First-principles data

At the rSCAN level, Na₂GaAlO₄ (sodium gallium aluminum oxide) in C2/m shows a volume of the conventional unit cell of 156.1 Å³, a number of atoms in the cell of 16 and a volume per atom of 9.755 Å³.
According to r²SCAN, intermetallic LiZrPtAl in F4̄3m has a volume of the conventional unit cell of 253.8 Å³ and a number of atoms in the cell of 16.
According to SevenNet-0 (machine-learned potential), SnGeSi2O8 in C2 has a volume of the conventional unit cell of 391.6 Å³ and a number of formula units Z of 2.
At the r2SCAN+D4 level, magnesium sulphide (MgS) in F4̄3m shows a volume of the conventional unit cell of 178.9 Å³, a number of atoms in the cell of 8 and a volume per atom of 22.36 Å³.
According to PET-OMAD-S (machine-learned potential), Pb3Zn2S5 in C2/m has a volume of the conventional unit cell of 483.2 Å³ and a number of formula units Z of 2.
At the PBEsol level, Ir₄GeSi in P4/mmm shows a volume of the conventional unit cell of 90.63 Å³ and a number of atoms in the cell of 6.
At the EAM (force field) level, intermetallic Ag₇Ni₂ in I4/mmm shows a volume of the conventional unit cell of 288.3 Å³ and a number of formula units Z of 2.
At the r2SCAN+U level, chromium antimonate (CrSbO₄) in P2₁/c shows a volume of the conventional unit cell (Z = 2) of 130.3 Å³ and a volume per atom of 10.86 Å³.
According to r²SCAN, intermetallic UGa₂ in P6/mmm (remark: doubtful: the cell's symmetry or starting geometry may have kept it from a lower structure) has a volume of the conventional unit cell of 57.09 Å³ and a number of atoms in the cell of 3.
At the EAM (force field) level, ZrCo3 in Pm-3m shows a volume of the conventional unit cell of 53.46 Å³ and a number of formula units Z of 1.
At the r²SCAN level, intermetallic CaLaNi₃ in Aem2 shows a volume of the conventional unit cell (20 atoms) of 367.6 Å³.
According to PET-MAD-S 1.6+D3(BJ) (machine-learned potential), ICl₃F₁₂ in Cm has a volume of the conventional unit cell (Z = 2) of 485.2 Å³.
At the PET-OMAD-S (machine-learned potential) level, In₄AlSb₅ (indium aluminum antimonide) in Imm2 shows a volume of the conventional unit cell of 667.9 Å³, a number of formula units Z of 2 and a volume per atom of 33.39 Å³.
At the r²SCAN level, SrCoIrGe₂ (strontium cobalt iridium germanide) in F222 shows a volume of the conventional unit cell of 367.1 Å³, a number of atoms in the cell of 20 and a volume per atom of 18.36 Å³.
According to PBEsol, hcp Ta in P63/mmc has a volume of the conventional unit cell (2 atoms) of 36.27 Å³.
According to PBE, ScV2N2I in P-6m2 has a volume of the conventional unit cell (Z = 1) of 85.57 Å³.
At the r2SCAN+rVV10 level, Cd2Ge2Te3Se in R3m shows a volume of the conventional unit cell (hexagonal axes) of 699.8 Å³, a number of formula units Z of 3 and a volume per atom of 29.16 Å³.
At the LDA level, In₃AlGaN₂As₃ in Cm shows a volume of the conventional unit cell of 390.7 Å³, a number of atoms in the cell of 20 and a volume per atom of 19.53 Å³.
At the r2SCAN+rVV10 level, BaCaAs₂O₇ in P2₁/c shows a volume of the conventional unit cell of 709.3 Å³ and a number of atoms in the cell of 44.
According to r2SCAN+D3(BJ), NaSr₂LaTi₄O₁₂ in P4̄2m has a volume of the conventional unit cell of 232.6 Å³ and a number of formula units Z of 1.
According to r²SCAN, vanadium ferrite (Fe₂VO₄) in Imm2 has a volume of the conventional unit cell (28 atoms) of 293.4 Å³.
At the r2SCAN+U level, Rb₂KCeBr₆ (rubidium potassium cerium bromide) in P2₁/c shows a volume of the conventional unit cell of 792.6 Å³ and a number of formula units Z of 2.
At the PET-OMAD-S+D3(BJ) (machine-learned potential) level, GeGaSbSe in P3m1 (remark: doubtful: it relaxed to a cell whose proportions differ from the given one's by over 8%) shows a volume of the conventional unit cell of 99.28 Å³, a number of formula units Z of 1 and a volume per atom of 24.82 Å³.
According to r2SCAN+rVV10, C₁₅H₁₄BrCuN₃O₂ in P1̄ has a volume of the conventional unit cell of 758.2 Å³ and a number of formula units Z of 2.
At the PBEsol level, Hf₂ZrSe₆ (hafnium zirconium selenide) in Cm shows a volume of the conventional unit cell of 441.0 Å³ and a number of atoms in the cell of 18.
According to HSE06, BeCd3Te3Se in R3m has a volume of the conventional unit cell (hexagonal axes, 24 atoms) of 720.7 Å³.
According to PBEsol, Hf3GaB3Sb2 in P321 has a volume of the conventional unit cell of 285.1 Å³, a number of atoms in the cell of 18 and a volume per atom of 15.84 Å³.
According to r²SCAN, intermetallic MnZn₁₅ in P6̄m2 has a volume of the conventional unit cell of 224.8 Å³ and a number of atoms in the cell of 16.
According to r²SCAN, CsCu2BiCl6 in R-3 has a volume of the conventional unit cell (hexagonal axes, 30 atoms) of 997.7 Å³ and a volume per atom of 33.26 Å³.
At the PBE level, rock-salt silicon carbide shows a volume of the conventional unit cell (Z = 4) of 67.27 Å³ and a volume per atom of 8.409 Å³.
According to PET-OMAD-S (machine-learned potential), 2H delafossite copper gallium oxide has a volume of the conventional unit cell (8 atoms) of 87.27 Å³.
At the MACE-MPA-0 (machine-learned potential) level, trititanium aluminide (Ti₃Al) in P6₃/mmc shows a volume of the conventional unit cell (Z = 2) of 132.8 Å³.